Computed values

| Compound | System | Theory | Remark | Result | experiment |
|---|---|---|---|---|---|
| Mo on top of Ga2AsSb(110) | - | r²SCAN with HSE06 band edges | this method failed a lab check: a barrier's change between two contacts on one III–V crystal; this method failed a lab check: a barrier's change between two nitrides or other such compounds on Si or Ge | φ_Bn 0.0553 eV; φ_Bp 0.356 eV | - |
| Sr5Ge3 on Si(001) | - | r²SCAN with HSE06 band edges | - | φ_Bn 0.16 eV; φ_Bp 0.96 eV | - |
| film of cubic TiC(100) on monoclinic NdCuS2(110) | - | r²SCAN+rVV10 with HSE06 band edges | this method failed a lab check: a barrier's change between two metals on one substrate; 4f levels left out | φ_Bn 1.28 eV; φ_Bp 0.786 eV | - |
| chlorine interstitial at the interface between type-B NiSi2(111) and Si(111) | impurity sheet density 1.95×10¹⁴ cm⁻² | HSE | another sort of site lies lower; an idealized interface; the same calculation in r2SCAN failed its lab check | Schottky barrier height for electrons 0.25 eV; φ_B,p 0.90 eV | - |
| film of cubic Ag(110) on monoclinic MgWO4(110), coincidence cell 3 | - | r²SCAN+rVV10 with HSE06 band edges | this method failed a lab check: a barrier's change between two metals on one substrate | φ_Bn 0.349 eV; φ_Bp 4.46 eV | - |
| HfPt3 on top of 4H-SiC(0001) | - | r²SCAN with HSE06 band edges | this method failed its lab check | φ_Bn 1.77 eV; φ_Bp 1.37 eV | - |
| Cu(001)/YAlO3(100) stack | - | r²SCAN+rVV10 with HSE06 band edges | - | φ_Bn 3.20 eV | - |
| Rh2Si on top of α-Ga2O3(11-20) | - | r²SCAN with HSE06 band edges | this method failed its lab check | φ_Bn 0.80 eV; φ_Bp 3.82 eV | - |
| film of tetragonal NbPd3(001) on orthorhombic V2MoO8(100) | - | r²SCAN+rVV10 with HSE06 band edges | this method failed a lab check: a barrier's change between two metals on one substrate | φ_Bn 0.0450 eV; φ_Bp 1.90 eV | - |
| Al in place of Si at the interface of CoSi2(111) on Si(111), type A | 1.95×10¹⁴ per cm² | r²SCAN | an idealized interface; this method failed its lab check | Schottky barrier height for electrons 0.19 eV; φ_B,p 0.58 eV | - |
| CoIn2 on top of GaN(0001) | - | r²SCAN with HSE06 band edges | this method failed its lab check | φ_Bn 0.55 eV; φ_Bp 2.60 eV | - |
| Fm-3m LaTe(100) on Ia-3 Sc2O3(100) | - | r²SCAN+rVV10 with HSE06 band edges | this method failed a lab check: a barrier's change between two metals on one substrate | φ_Bn 0.651 eV; φ_Bp 5.03 eV | - |
| film of cubic Ag(110) on orthorhombic PrScO3(001) | - | r²SCAN+rVV10 with HSE06 band edges | this method failed a lab check: a barrier's change between two metals on one substrate; 4f levels left out | φ_Bn 3.36 eV; φ_Bp 2.70 eV | - |
| Ru(0001)/SnO2(100) stack | - | r²SCAN+rVV10 with HSE06 band edges | the interface didn't stay intact | φ_Bn 0.03 eV | - |
| film of tetragonal Pd4Se(001) on SiC(110) [F-43m] | - | r²SCAN+rVV10 with HSE06 band edges | this method failed a lab check: a barrier's change between two metals on one substrate | φ_Bn 0.917 eV; φ_Bp 1.31 eV | - |
| Zr2Rh on top of 4H-SiC(000-1) | - | r²SCAN with HSE06 band edges | this method failed its lab check | φ_Bn 1.73 eV; φ_Bp 1.41 eV | - |
| film of cubic Nb(100) on tetragonal MgF2(100), coincidence cell 3 | - | r²SCAN+rVV10 with HSE06 band edges | this method failed a lab check: a barrier's change between two metals on one substrate | φ_Bn 2.16 eV; φ_Bp 7.47 eV | - |
| VPd3 on 4H-SiC(000-1) | - | r²SCAN with HSE06 band edges | this method failed its lab check | φ_Bn 1.05 eV; φ_Bp 2.09 eV | - |
| film of tetragonal TiAl3(001) on tetragonal TmOI(001), coincidence cell 2 | - | r²SCAN+rVV10 with HSE06 band edges | this method failed a lab check: a barrier's change between two metals on one substrate; 4f levels left out | φ_Bn 1.00 eV; φ_Bp 3.01 eV | - |
| Pbcn FeAl3Si2(100) on P-4m2 CdZnTe2(112) [zincblende (110)] | - | r²SCAN+rVV10 with HSE06 band edges | this method failed a lab check: a barrier's change between two metals on one substrate | φ_Bn 0.500 eV; φ_Bp 1.03 eV | - |
| film of orthorhombic TiSi(210) on orthorhombic GeAsSe(001) | - | r²SCAN+rVV10 with HSE06 band edges | this method failed a lab check: a barrier's change between two metals on one substrate | φ_Bn 0.699 eV; φ_Bp 1.58 eV | - |
| Zr on top of GaAs(001) | - | r²SCAN with HSE06 band edges | this method failed a lab check: a barrier's change between two contacts on one III–V crystal; this method failed a lab check: a barrier's change between two nitrides or other such compounds on Si or Ge | φ_Bn 0.0245 eV; φ_Bp 1.20 eV | Zr on GaAs: Schottky barrier for electrons 0.77 eV (film, 1e+16 carriers per cm³, MOCVD-grown GaAs, metal deposited in UHV, I-V) |
| amorphous Hf0.6Ta0.4O2.2/GaN gate stack | - | r²SCAN with hybrid band edges | a learned potential made the glass; this method failed a lab check: barrier for electrons | ΔE_c (Hf0.6Ta0.4O2.2 relative to GaN) 1.575 eV | - |
| Im-3m K(110) on Fm-3m K2Pt(110) | - | r²SCAN+rVV10 with HSE06 band edges | this method failed a lab check: a barrier's change between two metals on one substrate | φ_Bn 0.365 eV; φ_Bp 1.46 eV | - |